Calculated properties

Formula & Symmetry & Theory & Result \\
\hline
HfP2Se6 & Fdd2 & r2SCAN+rVV10 & c-axis electron effective mass 0.62 mₑ; electron m* (∥ a) 1.6 mₑ; effective mass of electrons along the crystallographic b axis 4.1 mₑ \\
orthorhombic Rb$_{5}$NbS$_{4}$Cl$_{2}$ & Amm2, no. 38 & r2SCAN+rVV10 & electron effective mass 2.20 mₑ \\
orthorhombic CuZr$_{6}$N$_{4}$ & Cmcm, no. 63 & r²SCAN & reflectance (λ = 450 nm) 48 %; reflectance (λ = 550 nm) 55 %; reflectance (λ = 633 nm) 58 %; reflectance (λ = 650 nm) 58 % \\
monoclinic Rb$_{2}$PuI$_{2}$Br$_{4}$ & C2/m, no. 12 & r2SCAN+U & volume per atom 40.6 Å³/atom \\